Computed values

Calculations on BaCaAg2SeTeF2 in Imm2 with HSE06 yield a unit cell volume of 706.8 Å³, a number of formula units Z of 4 and a volume per atom of 22.09 Å³.

With PBEsol, we obtain for ScPt3Ge in P4mm a unit cell volume (5 atoms) of 89.24 Å³.

Calculations on Pb2CrReO6 in Fm-3m with MACE-MPA-0 (machine-learned potential) yield a unit cell volume of 517.4 Å³, a number of formula units Z of 4 and a volume per atom of 12.94 Å³.

Calculations on orthorhombic tantalum tungsten silicide TaW2Si6 in No. 21 with r2SCAN yield a unit cell volume (Z = 2) of 246.0 Å³ and a volume per atom of 13.67 Å³.

With HSE06, we obtain for tetragonal CdSiN2 in No. 122 a unit cell volume of 187.4 Å³ and a number of atoms in the cell of 16.

With PET-OMAD-S (machine-learned potential), we obtain for monoclinic Ca-Pd-In compound Ca2Pd2In in No. 15 a unit cell volume of 446.5 Å³ and a number of formula units Z of 4.

Calculations on InScN2 in Pna21 with PET-OMAD-S (machine-learned potential) yield a unit cell volume (16 atoms) of 236.6 Å³ and a volume per atom of 14.79 Å³.

Calculations on tetragonal KHI2 in No. 140 with SevenNet-0 (machine-learned potential) yield a unit cell volume of 621.7 Å³ and a number of atoms in the cell of 16.

With CHGNet 0.3.0 (machine-learned potential), we obtain for hexagonal Mn-Sn compound Mn3Sn in No. 194 a unit cell volume (Z = 2) of 119.0 Å³.

Calculations on tetragonal Li15Mn4O(PO4)3P4 in No. 111 with HSE06 yield a unit cell volume (Z = 1) of 464.5 Å³.

Calculations on LaZn4In in Cmmm with PET-OMAD-S (machine-learned potential) yield a unit cell volume (Z = 2) of 226.4 Å³.

With r2SCAN, we obtain for BeCd3Te4 in I-42m a unit cell volume of 505.1 Å³ and a number of atoms in the cell of 16.

With GFN1-xTB (tight binding), we obtain for orthorhombic PbSi5C6 in No. 25 a unit cell volume of 144.5 Å³, a number of formula units Z of 1 and a volume per atom of 12.04 Å³.

With HISS, we obtain for D03 Fe3Ga a unit cell volume of 204.8 Å³, a number of formula units Z of 4 and a volume per atom of 12.80 Å³.

With PBEsol, we obtain for La3LuTe2SeS in Pm a unit cell volume (8 atoms) of 220.8 Å³ and a volume per atom of 27.60 Å³.

Calculations on monoclinic radium copper chloride Ra2CuCl6 in No. 14 with r2SCAN+rVV10 yield a unit cell volume (Z = 2) of 520.4 Å³.